crystal & space group & method & result \\
\hline
La₂RuRhB₂N₂ & P4̄m2 & DFT-r2SCAN & nearest neighbours (B–N) 1.47 Å; nearest neighbours (Rh–B) 2.24 Å; nearest neighbours (Ru–B) 2.24 Å; nearest neighbours (La–N) 2.51 Å \\
CsCePdCl6 & C2 & r2SCAN+U & nearest neighbours (Pd–Cl) 2.31 Å; nearest neighbours (Ce–Cl) 2.68 Å; nearest neighbours (Cs–Cl) 3.49 Å \\
ZrMn₅Al₇ & Cm & DFT-r2SCAN & nearest neighbours (Mn–Mn) 2.47 Å; nearest neighbours (Mn–Al) 2.50 Å; nearest neighbours (Zr–Al) 2.88 Å \\
Rb₅AgO₂S & P4/mmm & r2SCAN+rVV10 & nearest neighbours (Ag–O) 2.00 Å; nearest neighbours (Rb–O) 2.70 Å; nearest neighbours (Rb–S) 3.56 Å \\
NiCoRhO₄ & P4₁22 & r2SCAN+U & nearest neighbours (Co–O) 1.95 Å; nearest neighbours (Rh–O) 1.99 Å; nearest neighbours (Ni–O) 2.03 Å \\
WCrMnAl & F4̄3m & DFT-r2SCAN & nearest neighbours (Cr–Al) 2.57 Å; nearest neighbours (W–Mn) 2.57 Å \\
Ca₂NiAg & Amm2 & DFT-r2SCAN & nearest neighbours (Ni–Ag) 2.57 Å; nearest neighbours (Ca–Ag) 3.04 Å; nearest neighbours (Ca–Ni) 3.07 Å \\
Ba3AgUS6 & R-3c & r2SCAN+rVV10 & nearest neighbours (U–S) 2.61 Å; nearest neighbours (Ag–S) 2.87 Å; nearest neighbours (Ba–S) 3.15 Å \\
BaP15 & P-1 & r2SCAN+rVV10 & nearest neighbours (P–P) 2.16 Å; nearest neighbours (Ba–P) 3.23 Å \\
CsSrSmCl₆ & P3̄1c & r2SCAN+rVV10 & nearest neighbours (Sm–Cl) 2.71 Å; nearest neighbours (Sr–Cl) 2.88 Å; nearest neighbours (Cs–Cl) 3.44 Å \\
Cu₂V₃W(PO₄)₆ & P1 & r2SCAN+U & nearest neighbours (P–O) 1.49 Å; nearest neighbours (V–O) 1.87 Å; nearest neighbours (W–O) 1.87 Å; nearest neighbours (Cu–O) 1.94 Å \\
YZr8 & I4/mmm & DFT-r2SCAN & nearest neighbours (Zr–Zr) 3.13 Å; nearest neighbours (Y–Zr) 3.29 Å \\
HfZr5P6 & C2/m & DFT-r2SCAN & nearest neighbours (Hf–P) 2.62 Å; nearest neighbours (Zr–P) 2.64 Å \\
La₂Mo₂Si₂C & C2/m & DFT-r2SCAN & nearest neighbours (Mo–C) 2.03 Å; nearest neighbours (Mo–Si) 2.56 Å; nearest neighbours (La–C) 2.75 Å \\
ScWB3 & Cmcm & DFT-r2SCAN & nearest neighbours (B–B) 1.79 Å; nearest neighbours (W–B) 2.37 Å; nearest neighbours (Sc–B) 2.45 Å \\
Mg₂CuZn & Cmcm & DFT-r2SCAN & nearest neighbours (Zn–Zn) 2.45 Å; nearest neighbours (Cu–Zn) 2.48 Å; nearest neighbours (Mg–Cu) 2.64 Å \\
Ta₄Fe₅Zn & P4/mmm & DFT-r2SCAN & nearest neighbours (Fe–Zn) 2.58 Å; nearest neighbours (Ta–Fe) 2.58 Å \\
Hf₃Ir₆Si₅ & Pmmn & DFT-r2SCAN & nearest neighbours (Ir–Si) 2.37 Å; nearest neighbours (Hf–Ir) 2.62 Å; nearest neighbours (Hf–Si) 2.78 Å \\
VCr2B2 & P4/mbm & DFT-r2SCAN & nearest neighbours (B–B) 1.79 Å; nearest neighbours (Cr–B) 2.20 Å; nearest neighbours (V–B) 2.26 Å \\
TlH₄Cl & C2/m & r2SCAN+rVV10 & nearest neighbours (H–H) 0.75 Å; nearest neighbours (H–Cl) 2.85 Å; nearest neighbours (Tl–Cl) 3.11 Å \\
Sb₄O₅F₂ & P2₁/c & r2SCAN+rVV10 & nearest neighbours (Sb–O) 1.91 Å; nearest neighbours (Sb–F) 2.07 Å \\
RbCdSnCl₅ & C2/c & r2SCAN+rVV10 & nearest neighbours (Cd–Cl) 2.46 Å; nearest neighbours (Sn–Cl) 2.73 Å; nearest neighbours (Rb–Cl) 3.20 Å \\
Ti₃SeBr₇ & P3 & r2SCAN+U+rVV10 & nearest neighbours (Ti–Br) 2.55 Å; nearest neighbours (Ti–Se) 2.55 Å \\
Mn(PF6)2 & P-1 & r2SCAN+U+rVV10 & nearest neighbours (P–F) 1.55 Å; nearest neighbours (Mn–F) 2.13 Å \\